Calculated properties

Compound & Symmetry & Method & Result \\
\hline
rhombohedral W$_3$Mo$_2$F$_{15}$ & R-3m & r²SCAN+U & volume of the conventional unit cell (hexagonal axes, 60 atoms) 1051 Å³ \\
SrLu2NiO5 & Pnma & r2SCAN meta-GGA & volume of the conventional unit cell 453.6 Å³; number of atoms in the cell 36 \\
rhombohedral Na$_4$CeSc$_3$Se$_8$ & R-3m & r2SCAN meta-GGA & volume of the conventional unit cell (hexagonal axes) 1165 Å³; number of atoms in the cell 48 \\
cubic Cr$_3$Te$_4$ & I-43m & r2SCAN meta-GGA & volume of the conventional unit cell (56 atoms) 1436 Å³ \\
tetragonal La$_3$NpO$_4$Cl$_4$ & P4mm & r²SCAN+U & volume of the conventional unit cell 233.0 Å³; number of formula units Z 1; volume per atom 19.42 Å³ \\
hexagonal thallium(I) arsenate & P6$_3$ & HSE06 hybrid DFT & volume of the conventional unit cell 381.0 Å³; number of atoms in the cell 16 \\
LaLuO3 & Pnma & r2SCAN meta-GGA & volume of the conventional unit cell 292.6 Å³; number of formula units Z 4; volume per atom 14.63 Å³ \\
rhombohedral AlSnS$_2$ & R-3m & AM05 & volume of the conventional unit cell (hexagonal axes) 250.4 Å³; number of atoms in the cell 12 \\
CaGeIrO6 & P312 & r2SCAN meta-GGA & volume of the conventional unit cell (9 atoms) 111.0 Å³; volume per atom 12.33 Å³ \\
tetragonal LiCa$_2$BiO$_4$ & P4/mmm & DFT (PBE) & volume of the conventional unit cell 120.2 Å³; number of atoms in the cell 8 \\
trigonal NaNi$_2$S$_3$ & P-3m1 & r2SCAN meta-GGA & volume of the conventional unit cell 218.6 Å³; number of formula units Z 2 \\
rhombohedral VTa$_2$SiC$_4$ & R3m & SevenNet-l3i5 (machine-learned potential) & volume of the conventional unit cell (hexagonal axes) 242.6 Å³; number of formula units Z 3 \\
monoclinic Na$_2$CdGe$_2$S$_6$ & Cc & SCAN & volume of the conventional unit cell (Z = 4) 1060 Å³; volume per atom 24.08 Å³ \\
tetragonal Rb$_2$CdCl$_2$Br$_2$ & I4/mmm & SOGGA & volume of the conventional unit cell (14 atoms) 452.3 Å³ \\
tetragonal Cr$_5$PoTe$_4$ & I4/m & r2SCAN meta-GGA & volume of the conventional unit cell (Z = 2) 481.0 Å³; volume per atom 24.05 Å³ \\
orthorhombic Fe$_2$Co$_4$SiGe$_3$ & Pmm2 & MACE-MPA-0 (machine-learned potential) & volume of the conventional unit cell (10 atoms) 126.3 Å³ \\
orthorhombic Ti$_2$SnO$_5$ & Cmcm & r2SCAN meta-GGA & volume of the conventional unit cell 385.0 Å³; number of atoms in the cell 32 \\
monoclinic Sc$_6$Fe$_3$Zn$_3$BC$_2$ & C2/m & r2SCAN meta-GGA & volume of the conventional unit cell 459.0 Å³; number of formula units Z 2 \\
Mg2CdHgSe4 & I-42m & MS-PBEl & volume of the conventional unit cell 451.9 Å³; number of atoms in the cell 16 \\
Pd2Ge & P63/mmc & DFT (PBE) & volume of the conventional unit cell 92.02 Å³; number of formula units Z 2 \\
orthorhombic Zr$_2$NbH$_6$ & Immm & r2SCAN meta-GGA & volume of the conventional unit cell 157.0 Å³; number of formula units Z 2 \\
cubic Laves phase LaPt$_2$ & - & r2SCAN meta-GGA & volume of the conventional unit cell (Z = 8) 478.8 Å³ \\
monoclinic AlMoSCl$_4$ & C2/c & r²SCAN+U+rVV10 & volume of the conventional unit cell 617.4 Å³; number of formula units Z 4 \\
cubic CdGa$_7$ & Fm-3m & TPSS & volume of the conventional unit cell (Z = 4) 595.1 Å³ \\
trigonal Hf$_2$Zr$_2$P & P-3m1 & DFT (PBEsol) & volume of the conventional unit cell 103.8 Å³; number of formula units Z 1; volume per atom 20.77 Å³ \\
hexagonal H$_4$CoNBr$_3$ & P6$_3$ & r2SCAN meta-GGA & volume of the conventional unit cell (18 atoms) 299.4 Å³ \\
TiNb2Ga & P42/mmc & HSE06 hybrid DFT & volume of the conventional unit cell (Z = 2) 133.8 Å³ \\
rhombohedral CuCNTe & R3m & PBE+D3 & volume of the conventional unit cell (hexagonal axes) 282.5 Å³; number of formula units Z 3 \\
orthorhombic Ca$_2$MgO$_3$ & Immm & r2SCAN meta-GGA & volume of the conventional unit cell (Z = 2) 149.0 Å³ \\
trigonal In$_2$AlN$_3$ & P-3m1 & DFT-LDA & volume of the conventional unit cell (Z = 1) 64.98 Å³ \\
orthorhombic neodymium orthoferrite & - & r²SCANh & volume of the conventional unit cell (20 atoms) 236.4 Å³; volume per atom 11.82 Å³ \\
tetragonal ScMgSb & P4/nmm & r²SCAN+rVV10 & volume of the conventional unit cell (6 atoms) 137.3 Å³ \\